Calculated properties

At the r²SCANh level, Cu24Ta8OSe31 in R3m shows a volume of the unit cell (hexagonal axes) of 4391 Å³ and a number of atoms in the cell of 192.

At the DFT (r2SCAN) level, MgIrCu2 in P4/mmm, no. 123 shows a volume of the unit cell (4 atoms) of 53.11 Å³.

According to PET-OMAD-S+D3(BJ) (machine-learned potential), SnTiS4 in P-3m1 has a volume of the unit cell of 114.6 Å³, a number of atoms in the cell of 6 and a volume per atom of 19.10 Å³.

At the DFT-PBE level, AgTl in P4/mmm, no. 123 shows a volume of the unit cell (Z = 1) of 47.62 Å³.

According to Stillinger-Weber (force field), Hg3Zn2Te5 in Imm2, no. 44 has a volume of the unit cell of 629.1 Å³ and a number of formula units Z of 2.

According to PET-OMAD-S (machine-learned potential), In8N3As4P in P3m1 has a volume of the unit cell of 363.8 Å³ and a number of formula units Z of 1.

At the r²SCAN+rVV10 level, Rb2SiH6 in Fm-3m, no. 225 shows a volume of the unit cell (36 atoms) of 518.4 Å³.

According to PBE+D3(BJ), LiInPCl in R3m has a volume of the unit cell (hexagonal axes, Z = 3) of 267.0 Å³.

At the DFT-PBE level, hexagonal yttrium disilicide shows a volume of the unit cell (Z = 1) of 57.60 Å³ and a volume per atom of 19.20 Å³.

According to DFT-PBEsol, Ag7Cu in Cmmm has a volume of the unit cell (Z = 2) of 256.6 Å³.

At the DFT-PBEsol level, Ca2CrVO6 in C2/m, no. 12 shows a volume of the unit cell of 210.2 Å³, a number of atoms in the cell of 20 and a volume per atom of 10.51 Å³.

According to MACE-MPA-0 (machine-learned potential), SrAgZn2In in Imm2, no. 44 has a volume of the unit cell of 235.1 Å³ and a number of atoms in the cell of 10.

According to DFT (r2SCAN), Li3AuN6 in P3m1, no. 156 has a volume of the unit cell of 121.3 Å³ and a number of atoms in the cell of 10.

According to DFT-PBEsol, BaOsAsO6 in P312 (remark: not the ground state; doubtful) has a volume of the unit cell of 129.5 Å³, a number of formula units Z of 1 and a volume per atom of 14.39 Å³.

According to DFT (LDA), BaSr2InO in P4/mmm, no. 123 has a volume of the unit cell (5 atoms) of 138.0 Å³.

According to PBE+D3, Al2InP2As in Cm, no. 8 has a volume of the unit cell (24 atoms) of 555.0 Å³ and a volume per atom of 23.13 Å³.

At the SevenNet-0 (machine-learned potential) level, Ba2FePtO6 in Fm-3m, no. 225 shows a volume of the unit cell of 539.9 Å³ and a number of atoms in the cell of 40.

According to hybrid DFT (HSE06), SnGe8Si3 in Pmm2, no. 25 has a volume of the unit cell (Z = 1) of 276.4 Å³.

According to DFT (r2SCAN), Pb2Hg3Se2Te3 in C2/m, no. 12 has a volume of the unit cell (20 atoms) of 587.3 Å³.

At the PBEsol+D3(BJ) level, tetragonal SiS2 in I-42d shows a volume of the unit cell (12 atoms) of 243.6 Å³.

According to rSCAN, Th2NiSnN2As2 in P-4m2, no. 115 has a volume of the unit cell of 152.3 Å³, a number of atoms in the cell of 8 and a volume per atom of 19.04 Å³.

At the PET-OMat-S (machine-learned potential) level, antifluorite dimagnesium stannide in Fm-3m, no. 225 shows a volume of the unit cell of 315.2 Å³, a number of atoms in the cell of 12 and a volume per atom of 26.26 Å³.

According to SOGGA, Lu3In3Se2S4 in P1, no. 1 has a volume of the unit cell (Z = 1) of 289.1 Å³.

According to PET-OMat-S (machine-learned potential), WAlO4 in Cmmm, no. 65 (remark: doubtful: it relaxed to a cell whose proportions differ from the given one's by over 8%) has a volume of the unit cell of 126.7 Å³, a number of atoms in the cell of 12 and a volume per atom of 10.56 Å³.

According to r²SCAN+rVV10, Sn2PO4 in P-3, no. 147 has a volume of the unit cell (Z = 2) of 288.4 Å³.

According to DFT (r2SCAN), CoNb3S6 in P6322, no. 182 has a volume of the unit cell of 349.2 Å³ and a number of formula units Z of 2.

At the MACE-MPA-0 (machine-learned potential) level, U2IrC2 in I4/mmm, no. 139 shows a volume of the unit cell (Z = 2) of 150.9 Å³.

At the rev-vdW-DF2 level, GeO (germanous oxide) in P4/nmm, no. 129 shows a volume of the unit cell (Z = 2) of 57.06 Å³.

At the r²SCAN+U level, K2CeInBr8 in P2/m shows a volume of the unit cell (12 atoms) of 446.3 Å³.

At the DFT (r2SCAN) level, Zn4AlPS4 in Imm2, no. 44 shows a volume of the unit cell (20 atoms) of 394.8 Å³.

According to PET-MAD-S 1.6+D3(BJ) (machine-learned potential), HfPtS2Se2 in Pm, no. 6 has a volume of the unit cell of 131.3 Å³ and a number of formula units Z of 1.

According to hybrid DFT (HSE06), ScHfGa6 in P4/mmm, no. 123 has a volume of the unit cell of 136.6 Å³, a number of atoms in the cell of 8 and a volume per atom of 17.08 Å³.